Q: What does r²SCAN+rVV10 and HSE06 give for Ni(O2)2F2 (Pca21)?
A: The static dielectric constant is 3.4.